First-principles data

TiTa2Nb2 in C2/m, (100) surface, 13.4 Å film by DFT-r2SCAN -> density of states within about 0.2 eV of the Fermi energy 1.259 states/eV per atom
Cu₂HgSnSe₂S₂ in C2 by DFT-r2SCAN -> shear modulus μ 23.0 GPa, Young's modulus of elasticity 61.6 GPa, Poisson's ratio (μ) 0.34, mass per unit volume 6.05 g cm⁻³, bulk modulus B 65.0 GPa, universal anisotropy index (5G_V/GR + KV/KR − 6) 0.91
tetragonal CsAuCl₃ perovskite by r2SCAN + spin-orbit coupling -> VB spin splitting 0.00 meV, VB spin-splitting coefficient α 0.00 eV Å, conduction-band spin splitting Δc 0.00 meV, spin-splitting parameter α of the conduction band 0.00 eV Å
zirconium titanium selenide (ZrTiSe₄) in P2/m, mobile electrons by HSE06 + spin-orbit coupling -> peak relaxation-time-normalized power factor at room temperature with S at least 100 μV K⁻¹ in absolute value 16 ×10¹⁰ W/(m K² s)
strontium zinc arsenide (Sr₂Zn₂As₃) in C2/m by DFT-r2SCAN -> bulk/shear modulus ratio 1.49, compressional wave velocity 4.45 km/s, S-wave velocity VS 2.65 km/s, average sound velocity 2.93 km/s, Debye temp. 303 K, glass limit of κ_lat 0.65 W m⁻¹ K⁻¹
cobalt rhodium sulfide (Co₃RhS₆) in R3̄ by DFT-r2SCAN -> mean Bader effective charge QB of Co 0.80 e, mean Bader effective charge QB of Rh 0.60 e, mean Bader effective charge QB of S -0.50 e
ZnSnAsP in Cc, mobile electrons by HSE06 + spin-orbit coupling -> thermopower S with 1e+18 carriers/cm³ at room temperature -181 μV K⁻¹, thermopower S with 1e+19 carriers/cm³ at room temperature -57 μV K⁻¹, thermopower S with 1e+20 carriers/cm³ at room temperature -75 μV K⁻¹
LiLa2FeO6 in R-3, -3% biaxial strain in the (11-20) plane, other dimensions held by DFT-r2SCAN (remark: not the ground state) -> largest local spin magnetic moment μ_spin 2.398 μB, E(ε) − E(0) 22.66 meV atom⁻¹, average in-plane normal stress (+ tensile, − compressive) -11.78 GPa
rubidium osmium hydride (Rb₃OsH₇) in Fmm2 by DFT-r2SCAN -> m*_DOS (electrons) 1.2 m_e, NC (300 K) 3.2e+19 cm^-3, energy separation to the next conduction band 0.18 eV, hole effective mass 24 m_e, hole density-of-states effective mass 30 m_e, effective valence band density of states (300 K) 4.1e+21 cm^-3
magnesium silver titanium sulfide (MgAg₂TiS₄) in I4̄, (100) surface, slab thickness = 11.3 Å by DFT-HSE06 -> surface ionization potential 6.6 eV
lanthanum copper arsenide (LaCuAs) in P6₃/mmc by DFT-r2SCAN -> electric field gradient Vzz at La -0.67 ×10²¹ V/m², EFG asymmetry (La) 0.00, magnitude of the La quadrupole coupling constant 3.35 MHz, highest nuclear quadrupole resonance frequency of lanthanum 0.718 MHz, electric field gradient Vzz at Cu 3.39 ×10²¹ V/m², EFG asymmetry (Cu) 0.00
gadolinium yttrium fluoride (GdYF₆) in P6̄ by DFT-r2SCAN -> energy above the convex hull 21 meV atom⁻¹, cohesive energy 6.11 eV atom⁻¹, mass per unit volume 5.44 g cm⁻³
strontium tantalum nitride (Sr₂TaN₃) in C2/c, point defect Ti_Ta, at the chemical potential limit most favorable to the defect by r2SCAN with HSE06 band edges -> formation energy E_f of the defect with charge +3 for a Fermi level at the top of the valence band -0.22 eV, formation energy E_f of the defect with charge +2 for a Fermi level at the top of the valence band 0.14 eV, formation energy E_f of the defect with charge 0 for a Fermi level at the top of the valence band 1.36 eV, formation energy E_f of the defect with charge -1 for a Fermi level at the top of the valence band 2.11 eV
Cd₅TeS₄ in I4̄m2, point defect S_Te, at the chemical potential limit most favorable to the defect by r2SCAN+rVV10 with HSE06 band edges (remark: Its formation energy is below zero at every Fermi level, so either the crystal takes up this defect in bulk, or a competing phase that would limit it isn't listed) -> defect formation energy E^f for a mid-gap Fermi level -0.18 eV
Ra2GdCu2CoO7 in Pmmm by r2SCAN+U -> ΔHf -2.1 eV atom⁻¹
β-Ga2O3 in C2/m, Al on Ga's site next to Li on Ga's site by DFT-HSE06 -> total spin moment for q = 0 2 μB, total spin moment for q = -1 1 μB, total spin moment for q = -2 0 μB